r²SCAN+rVV10 predicts that a-GeTe₃ (remark: a learned potential made the glass; its conductivities tend to be high) has an amorphous limit of thermal conductivity (Cahill–Pohl) at room temperature of 0.24 W/(m·K), a Cahill-Pohl minimum thermal conductivity at high temperature of 0.24 W/(m·K), a compressional wave velocity of 2.21 km/s and a shear wave velocity of 1.21 km/s.